According to r²SCAN+rVV10, Br₂CeSe₂ (P1̄, no. 2) has a mean atoms-in-molecules (AIM) charge on Ce of 1.90 e, a mean atoms-in-molecules (AIM) charge on Se of -0.35 e and a mean atoms-in-molecules (AIM) charge on Br of -0.60 e.
According to r²SCAN+U, BaCeCl4 (C2/c) has a mean atoms-in-molecules (AIM) charge on Ba of 1.63 e, a mean atoms-in-molecules (AIM) charge on Ce of 1.55 e and a mean atoms-in-molecules (AIM) charge on Cl of -0.80 e.
At the r2SCAN meta-GGA level, Cu₆Pd₁₂Zr (R3̄, no. 148) shows a mean atoms-in-molecules (AIM) charge on Zr of 1.83 e, a mean atoms-in-molecules (AIM) charge on Pd of -0.28 e and a mean atoms-in-molecules (AIM) charge on Cu of 0.25 e.
According to r2SCAN meta-GGA, Ba3CaAu4 (P4/mmm) has a mean atoms-in-molecules (AIM) charge on Ba of 1.22 e, a mean atoms-in-molecules (AIM) charge on Ca of 1.41 e and a mean atoms-in-molecules (AIM) charge on Au of -1.26 e.
According to r2SCAN meta-GGA, K3Hg(NO2)4(NO3) (Pnma) has a mean atoms-in-molecules (AIM) charge on K of 0.90 e, a mean atoms-in-molecules (AIM) charge on Hg of 0.96 e, a mean atoms-in-molecules (AIM) charge on N of 0.61 e and a mean atoms-in-molecules (AIM) charge on O of -0.61 e.
According to r2SCAN meta-GGA, TiV₂W (P4/mmm, no. 123) has a mean atoms-in-molecules (AIM) charge on Ti of 0.94 e, a mean atoms-in-molecules (AIM) charge on V of 0.26 e and a mean atoms-in-molecules (AIM) charge on W of -1.47 e.
At the r2SCAN meta-GGA level, Co₁₄FeGa (Cmmm, no. 65) shows a mean atoms-in-molecules (AIM) charge on Fe of 0.28 e, a mean atoms-in-molecules (AIM) charge on Co of -0.03 e and a mean atoms-in-molecules (AIM) charge on Ga of 0.20 e.
According to r²SCAN+U, O₄PuY (P4/mmm, no. 123) has a mean atoms-in-molecules (AIM) charge on Y of 2.27 e, a mean atoms-in-molecules (AIM) charge on Pu of 2.64 e and a mean atoms-in-molecules (AIM) charge on O of -1.23 e.